Computed values

At the r²SCAN+rVV10 level, ThK₂I₆ (space group No. 162) shows an energy above hull of 38 meV/atom, a cohesive energy of 3.40 eV/atom, a density of 4.13 g/cm³ and a formation energy with spin-orbit coupling of -1.507 eV/atom.
According to r²SCAN+U, Ba2CrO3Cl (space group P4/nmm) has an energy above hull of 0.0 meV/atom and a density of 5.50 g/cm³.